Calculations on Ti₃InB (Pm-3m) with r²SCAN yield a bare plasma frequency ωpl of 1.35 eV, an rms electron group velocity at EF of 2.16 ×10⁵ m/s and a figure of merit ρ0λ of 64.0 ×10⁻¹⁶ Ω m².
With N12, we obtain for ScTiP₂ (R-3m) a cell volume per atom of 15.7 Å³/atom.
With r2SCAN with HSE06 band edges, we obtain for an O vacancy (V(O)) in corundum-type Mg₄Nb₂O₉ (6f site at (0.29, 0, 0.25)) (remark: further charges may be stable) a ZPL energy for hole capture by the +1 charge state of 3.13 eV, a structural relaxation energy after a defect of charge +1 captures a hole of 1.19 eV, a mean phonon energy ħω for hole capture at q = +1 of 60 meV, a lower bound on the Huang–Rhys factor S for hole capture in charge state +1 of 19.6, a classical hole capture barrier (q = +1) of 0.80 eV and an Eem (radiative h⁺ capture, initial charge +1) of 1.95 eV.
Calculations on hexagonal Mn₃Ge with r²SCAN yield a calculated energy band gap of 0.00 eV. Experimentally, Mn3Ge (phase not stated) has a band gap of 0 eV (a metal, no gap).
With r²SCAN, we obtain for HfP₂ (P4/nmm) a bare plasma frequency ωpl of 5.21 eV, an rms electron group velocity at EF of 7.33 ×10⁵ m/s, a figure of merit ρ0λ of 14.7 ×10⁻¹⁶ Ω m², a smallest principal plasma frequency of 2.42 eV, a ħω_p (max) of 6.15 eV and a ρ0λ along the best axis of 11.1 ×10⁻¹⁶ Ω m².
With HSE, we obtain for Li₂BaTe₂ (I4/mmm) a cell volume per atom of 28.3 Å³/atom.
Calculations on AlIn₂GaP₃Sb (Pm) ((001) plane strained biaxially by +1.6%, remaining dimensions unchanged) with HSE yield a calculated Eg^dir of 1.014 eV, an E(ε) − E(0) of 6.591 meV atom⁻¹ and a mean in-plane normal stress in the tension-positive convention of 2.544 GPa.
Calculations on RbTl₂PaTe₄ (P2/m) with r2SCAN+rVV10 yield an energy separation ΔE to the next valence band of 0.57 eV.
Calculations on BaNi4In6 (I-42m) with r²SCAN yield a reflectance at 450 nm of 56 %, a reflectance at 550 nm of 58 %, a reflectance at 633 nm of 58 % and a reflectance at 650 nm of 58 %.
With r²SCAN, we obtain for Ni₁₅Sb₄As (P4/mmm) an electron occupation of the 4s subshell per arsenic atom of 1.7, a barycentre of the filled part of the As 4s band referenced to the Fermi energy of -12.74 eV, an electron occupation of the 4p subshell per arsenic atom of 3.7 and a barycentre of the filled part of the As 4p band referenced to the Fermi energy of -5.76 eV.
With r2SCAN+rVV10, we obtain for Mg4Hg3Ga (P4/mmm) a magnetic moment per atom of 0.00 μB/atom.
With r2SCAN with HSE06 band edges, we obtain for the O self-interstitial (Oᵢ) in double perovskite NaCa₂IO₆ a no. of unpaired electrons for defect charge +2 of 0.00, a no. of unpaired electrons for defect charge +1 of 1, a no. of unpaired electrons for defect charge 0 of 0.00, a no. of unpaired electrons for defect charge -1 of 1 and a no. of unpaired electrons for defect charge -2 of 0.00.